Simulation summary

GaBNP (space group Pmc21) by DFT-LDA -> conventional cell volume 91.75 Å³, number of atoms in the cell 8
ZnSn3S4 (space group Pm-3m, no. 221) by GGA-PBEsol -> conventional cell volume (Z = 1) 174.6 Å³
TaGe (space group F-43m, no. 216) by r²SCAN -> conventional cell volume (8 atoms) 196.4 Å³
ScGe2BiS5 (space group R3m, no. 160) by r2SCAN+rVV10 -> conventional cell volume (hexagonal axes) 614.4 Å³, number of formula units Z 3
MgCd (space group Pm-3m, no. 221) by GGA-PBE -> conventional cell volume (2 atoms) 43.26 Å³
PbIn2HgI2Cl2 (space group Cm, no. 8) by PET-OMat-S+D3(BJ) (machine-learned potential) -> conventional cell volume (Z = 2) 534.9 Å³, volume per atom 33.43 Å³
Zn4HgS3Se2 (space group Imm2, no. 44) by HSE -> conventional cell volume (20 atoms) 446.8 Å³
Ga3PtSr (space group I4mm, no. 107) by r²SCAN -> conventional cell volume (Z = 2) 204.8 Å³
In3P2Sb (space group I-4m2, no. 119) by GGA-PBEsol -> conventional cell volume 339.0 Å³, number of atoms in the cell 12
HfSiC2 (space group P6_3mc, no. 186) by MACE-MPA-0+D3(BJ) (machine-learned potential) -> conventional cell volume (8 atoms) 105.3 Å³
Mg3Mo2H18 (space group P-3) by r2SCANh -> conventional cell volume (Z = 1) 184.2 Å³
InGa2As2Sb (space group P3m1, no. 156) by GAM -> conventional cell volume (Z = 2) 350.5 Å³, volume per atom 29.21 Å³
Mg8Pd2Al (space group C2/m) by r²SCAN -> conventional cell volume 453.6 Å³, number of formula units Z 2, volume per atom 20.62 Å³
RuTi2O (space group Cmcm, no. 63) by r²SCAN -> conventional cell volume (96 atoms) 1195 Å³
SeO2 (space group P2_1, no. 4) by r2SCAN+rVV10 -> conventional cell volume 91.56 Å³, number of formula units Z 2
In3HgZn2P3S3 (space group Cm, no. 8) by GGA-PBEsol -> conventional cell volume (24 atoms) 562.2 Å³
Ti2ZrH3 (space group R-3m, no. 166) by r²SCAN -> conventional cell volume (hexagonal axes, Z = 6) 397.1 Å³, volume per atom 11.03 Å³
MoSi2-type AlCr2 by HSEsol -> conventional cell volume 71.62 Å³, number of atoms in the cell 6
ordered spinel Fe5LiO8 by r2SCAN+U -> conventional cell volume (Z = 4) 580.7 Å³
Zr5SiN8 (space group R-3m) by HSE -> conventional cell volume (hexagonal axes, 42 atoms) 528.9 Å³
wurtzite MgTe by revPBE -> conventional cell volume (4 atoms) 142.5 Å³
MnRb2I5Br (space group I4mm, no. 107) by HSE03 -> conventional cell volume 726.0 Å³, number of formula units Z 2, volume per atom 40.33 Å³
SnAg2SeSTe (space group Cc, no. 9) by HSE -> conventional cell volume (24 atoms) 690.6 Å³
MgAl2GeN4 (space group Pmn21) by r²SCAN -> conventional cell volume (Z = 2) 176.6 Å³